Calculated properties

Q: What does DFT (r2SCAN) give for InLa2O6Rb3 in C2/m, No. 12?
A: The unit cell volume is 439.7 Å³ and the number of atoms in the cell is 24.

Task: estimate the DFT (r2SCAN) result for AlLa in Cmcm, No. 63.
Answer: unit cell volume 425.1 Å³ and number of atoms in the cell 16

Q: What does DFT (PBE) give for CNNaO in Fdd2, No. 43?
A: The unit cell volume (64 atoms) is 1073 Å³.

Task: estimate the DFT (PBEsol) result for Mg3O6W in P21/c, No. 14.
Answer: unit cell volume 204.2 Å³ and number of formula units Z 2